DFT results

r²SCAN+rVV10 run on 1T-TaS2 (space group P-3m1), (0001) surface, ending in S over Ta finished: cleavage energy = 25.2 meV/Å², tensile surface stress averaged over directions = -0.1 N/m
r²SCAN+rVV10 run on In4Se3S (space group Pmn21), (010) surface, ending in 2 In over 2 Se finished: cleavage energy = 12.2 meV/Å², tensile surface stress averaged over directions = -0.1 N/m